First-principles data

Compound & Symmetry & System & Functional & Remark & Result \\
\hline
Li3NbO4 & I-43m & Cd substituting for Li, 1 in 12 & HSE06 & - & theoretical maximum bandgap in the neighbourhood of the Fermi energy 3.181 eV; theoretical energy gap between occupied and unoccupied states 1.502 eV; total magnetization of the cell 1 μ_B; largest atomic spin magnetic moment 0.469 μ_B \\
non-crystalline 96.9SiO$_2$–3.1P$_2$O$_5$ (mol%) & - & - & r2SCAN+rVV10 & a learned potential made the glass & minimum thermal conductivity κ$_{min}$ at 300 K from the Cahill model 1.0 W m⁻¹ K⁻¹; Cahill minimum lattice thermal conductivity κ$_{min}$ at high temperature 1.2 W m⁻¹ K⁻¹; compressional wave velocity 5.80 km s⁻¹; shear sound velocity 3.40 km s⁻¹ \\
Lu$_2$WO$_6$ & P2$_1$2$_1$2$_1$ & - & r2SCAN & signs depend on the cell's orientation & e$_{14}$ component of the piezoelectric stress tensor 0.16 C m⁻²; e$_{25}$ component of the piezoelectric stress tensor 0.70 C m⁻²; e$_{36}$ component of the piezoelectric stress tensor -0.06 C m⁻² \\
Ca$_2$Pd$_2$In & C2/c & - & r2SCAN & - & shear modulus 26 GPa; Young's modulus 68 GPa \\